Calculated properties

MnFe2Ni (P4/mmm), -0.8% biaxial strain in the (001) plane
functional: PBEsol+DMFT
coefficient of the T-linear term in the electronic heat capacity: 37.348 mJ/(mol K²)

ytterbium (Yb) (#194)
functional: DFT-r2SCAN
ΔE_hull: 28 meV per atom
E_coh: 2.02 eV/atom
DOS(EF): 1.11 per eV per atom
unenhanced Sommerfeld coefficient γ: 2.62 mJ/(mol K²)
volumetric mass density: 8.23 g/cc
formation energy per atom including spin-orbit coupling: 0.000 eV/atom
measured: Yb (Fm-3m): cohesive energy 152.1 kJ/mol; Yb (fcc, Fm-3m): density 6.977 g/cm³ (298 K); Yb (phase not stated): Sommerfeld coefficient 2.9 mJ/(mol K²) (0.4 to 4 K, low-temperature calorimetry)

a-Si0.78Al0.22O0.33N1.04
functional: r2SCAN+rVV10
remark: a learned potential made the glass
vibrational entropy (300 K): 1.30 k_B per atom
vibrational zero-point energy: 107 meV per atom

hexagonal tungsten silicide (WSi2) (#180)
functional: DFT-r2SCAN
CV,m at 50 K: 7.5 J/(mol K)
CV,m at 100 K: 27.3 J/(mol K)
CV,m at 200 K: 53.4 J/(mol K)
CV,m at 298 K: 63.6 J/(mol K)
CV,m at 600 K: 71.7 J/(mol K)
CV,m at 1000 K: 73.8 J/(mol K)
measured: WSi2 (I4/mmm): heat capacity 64.27 J/(mol K) (298.15 K)

Ti4SiC2S (#187)
functional: DFT-r2SCAN
ΔE_hull: 33 meV per atom
E_coh: 6.33 eV/atom
DOS(EF): 0.36 per eV per atom
unenhanced Sommerfeld coefficient γ: 6.80 mJ/(mol K²)
volumetric mass density: 4.51 g/cc

intermetallic YCoRuGa2 (#119)
functional: DFT-r2SCAN
ΔE_hull: 119 meV per atom
E_coh: 4.56 eV/atom
DOS(EF): 0.38 per eV per atom
unenhanced Sommerfeld coefficient γ: 4.50 mJ/(mol K²)
volumetric mass density: 7.57 g/cc

intermetallic Au2ZnGa8 (#12)
functional: DFT-r2SCAN
ΔE_hull: 122 meV per atom
E_coh: 2.82 eV/atom
DOS(EF): 0.29 per eV per atom
unenhanced Sommerfeld coefficient γ: 7.6 mJ/(mol K²)
volumetric mass density: 8.18 g/cc
formation energy per atom including spin-orbit coupling: -0.008 eV/atom

neodymium iridium germanide (NdIrGe2) (#71)
functional: DFT-r2SCAN
remark: 4f levels left out
ΔE_hull: 0.0 meV per atom
DOS(EF): 0.34 per eV per atom
unenhanced Sommerfeld coefficient γ: 3.20 mJ/(mol K²)
volumetric mass density: 10.08 g/cc
formation energy per atom including spin-orbit coupling: -0.865 eV/atom